Within MACE-MPA-0 (machine-learned potential), rhombohedral CsBe$_2$BO$_3$F$_2$ in R32 is found to have a unit cell volume (hexagonal axes, Z = 3) of 392.7 Å³.
rhombohedral ordered Sc$_{0.5}$Al$_{0.5}$N in R-3m was studied in PBEsol, where its unit cell volume (hexagonal axes) equals 116.9 Å³, its number of atoms in the cell equals 12 and its volume per atom equals 9.739 Å³.
rhombohedral Gd$_6$IrO$_{12}$ in R-3 was studied in r2SCAN, where its unit cell volume (hexagonal axes, 57 atoms) equals 801.4 Å³.
Within PBE, B2 TiOs is found to have a cell volume of 29.62 Å³ and a number of atoms in the cell of 2.
Within r2SCAN, monoclinic NaBa$_2$ReN$_4$ in P2$_1$/m is found to have a unit-cell volume (16 atoms) of 292.5 Å³.
Within r²SCAN+rVV10, monoclinic KAgHgCl$_4$ in P2$_1$/m is found to have a cell volume of 367.5 Å³, a number of atoms in the cell of 14 and a volume per atom of 26.25 Å³.
Within r2SCAN, Hf5Te in C2/m is found to have a unit cell volume of 265.0 Å³ and a number of atoms in the cell of 12.
hexagonal WPtCu in P-6m2 was studied in PET-OMAD-S (machine-learned potential), where its unit cell volume (Z = 1) equals 41.81 Å³.